r²SCAN predicts that AlPS₃Se (P1) has a cell volume (Z = 1) of 142.4 Å³. CHGNet 0.3.0 (machine-learned potential) gives O₄TiW (Cmmm) (remark: doubtful: it relaxed to a cell whose proportions differ from the given one's by over 8%) a cell volume of 138.6 Å³ and a number of formula units Z of 2.